Simulation summary

Calculations on Sr₂Pt₂Al [Fdd2, #43] with DFT (r2SCAN) yield a volume-normalised absorption cross-section of a small spherical particle in water over 400–700 nm of 28 μm²/μm³ and a volume-normalised absorption cross-section of a small spherical particle in water over 700–1350 nm of 5.5 μm²/μm³.
Calculations on ScIrGe [P6̄2m, #189] with DFT (r2SCAN) yield a volume-normalised absorption cross-section of a small spherical particle in water over 400–700 nm of 15 μm²/μm³ and a volume-normalised absorption cross-section of a small spherical particle in water over 700–1350 nm of 4.5 μm²/μm³.
With DFT (r2SCAN), we obtain for L12 ZrRh₃ [Pm3̄m, #221] a volume-normalised absorption cross-section of a small spherical particle in water over 400–700 nm of 11 μm²/μm³ and a volume-normalised absorption cross-section of a small spherical particle in water over 700–1350 nm of 3.3 μm²/μm³.
With DFT (r2SCAN), we obtain for Ca₂Au₃Sb [Fmmm, #69] a volume-normalised absorption cross-section of a small spherical particle in water over 400–700 nm of 22 μm²/μm³ and a volume-normalised absorption cross-section of a small spherical particle in water over 700–1350 nm of 4.4 μm²/μm³.
Calculations on ordered Ba₀.₅Ca₀.₅Cu [Amm2, #38] with DFT (r2SCAN) yield a volume-normalised absorption cross-section of a small spherical particle in water over 400–700 nm of 34 μm²/μm³ and a volume-normalised absorption cross-section of a small spherical particle in water over 700–1350 nm of 7.4 μm²/μm³.
With DFT (r2SCAN), we obtain for TiRhIrCu [Pmmm, #47] a volume-normalised absorption cross-section of a small spherical particle in water over 400–700 nm of 6.6 μm²/μm³ and a volume-normalised absorption cross-section of a small spherical particle in water over 700–1350 nm of 3.0 μm²/μm³.
Calculations on GeSi₂P₄ [P4̄2m, #111] with DFT (r2SCAN) yield a volume-normalised absorption cross-section of a small spherical particle in water over 400–700 nm of 3.3 μm²/μm³ and a volume-normalised absorption cross-section of a small spherical particle in water over 700–1350 nm of 0.93 μm²/μm³.
With DFT (r2SCAN), we obtain for Nd5Ge3C [P63/mcm] a volume-normalised absorption cross-section of a small spherical particle in water over 400–700 nm of 15 μm²/μm³ and a volume-normalised absorption cross-section of a small spherical particle in water over 700–1350 nm of 6.5 μm²/μm³.
Calculations on CsZn3F9 [P6/mmm] with DFT (r2SCAN) yield a volume-normalised absorption cross-section of a small spherical particle in water over 400–700 nm of 16 μm²/μm³ and a volume-normalised absorption cross-section of a small spherical particle in water over 700–1350 nm of 45 μm²/μm³.
Calculations on Y₄NbN₅ [I4, #79] with DFT (r2SCAN) yield a volume-normalised absorption cross-section of a small spherical particle in water over 400–700 nm of 13 μm²/μm³ and a volume-normalised absorption cross-section of a small spherical particle in water over 700–1350 nm of 26 μm²/μm³.
Calculations on VCo₂Ga₃ [P4/mmm, #123] with DFT (r2SCAN) yield a volume-normalised absorption cross-section of a small spherical particle in water over 400–700 nm of 15 μm²/μm³ and a volume-normalised absorption cross-section of a small spherical particle in water over 700–1350 nm of 3.5 μm²/μm³.
With DFT (r2SCAN), we obtain for Mg₂Pt₃Sb [R3̄m, #166] a volume-normalised absorption cross-section of a small spherical particle in water over 400–700 nm of 19 μm²/μm³ and a volume-normalised absorption cross-section of a small spherical particle in water over 700–1350 nm of 4.0 μm²/μm³.
Calculations on Nb₂V₄W₃ [P3̄m1, #164] with DFT (r2SCAN) yield a volume-normalised absorption cross-section of a small spherical particle in water over 400–700 nm of 11 μm²/μm³ and a volume-normalised absorption cross-section of a small spherical particle in water over 700–1350 nm of 4.8 μm²/μm³.
With DFT (r2SCAN), we obtain for ordered Ag₃Ga₀.₂₅Al₀.₇₅ [P4/mmm, #123] a volume-normalised absorption cross-section of a small spherical particle in water over 400–700 nm of 26 μm²/μm³ and a volume-normalised absorption cross-section of a small spherical particle in water over 700–1350 nm of 2.1 μm²/μm³.
Calculations on La₃Cu₂Si₄ [C2/m, #12] with DFT (r2SCAN) yield a volume-normalised absorption cross-section of a small spherical particle in water over 400–700 nm of 15 μm²/μm³ and a volume-normalised absorption cross-section of a small spherical particle in water over 700–1350 nm of 5.7 μm²/μm³.
With DFT (r2SCAN), we obtain for La8PdSn2 [C2/m] a volume-normalised absorption cross-section of a small spherical particle in water over 400–700 nm of 18 μm²/μm³ and a volume-normalised absorption cross-section of a small spherical particle in water over 700–1350 nm of 5.0 μm²/μm³.
With DFT (r2SCAN), we obtain for CaPt₂ZnSi₂ [P3̄m1, #164] a volume-normalised absorption cross-section of a small spherical particle in water over 400–700 nm of 24 μm²/μm³ and a volume-normalised absorption cross-section of a small spherical particle in water over 700–1350 nm of 3.2 μm²/μm³.
With r²SCAN+rVV10, we obtain for CuNb₂S₄ [P3m1, #156] a volume-normalised absorption cross-section of a small spherical particle in water over 400–700 nm of 6.4 μm²/μm³ and a volume-normalised absorption cross-section of a small spherical particle in water over 700–1350 nm of 2.3 μm²/μm³.
Calculations on Sc₆Ni₅Ru [Cmmm, #65] with DFT (r2SCAN) yield a volume-normalised absorption cross-section of a small spherical particle in water over 400–700 nm of 19 μm²/μm³ and a volume-normalised absorption cross-section of a small spherical particle in water over 700–1350 nm of 8.4 μm²/μm³.
Calculations on YbBeH₄ [C2/c, #15] with DFT (r2SCAN) yield a volume-normalised absorption cross-section of a small spherical particle in water over 400–700 nm of 13 μm²/μm³ and a volume-normalised absorption cross-section of a small spherical particle in water over 700–1350 nm of 10 μm²/μm³.
Calculations on LaAgIn₂ [Cmcm, #63] with DFT (r2SCAN) yield a volume-normalised absorption cross-section of a small spherical particle in water over 400–700 nm of 15 μm²/μm³ and a volume-normalised absorption cross-section of a small spherical particle in water over 700–1350 nm of 4.2 μm²/μm³.